Computed values

- Bi$_{2}$FeO$_{6}$ in P321, No. 150: Meep, on r²SCAN+U WGP ER (λ = 365 nm) 11.7 dB, 365 nm transmittance as a wire-grid polarizer 71 %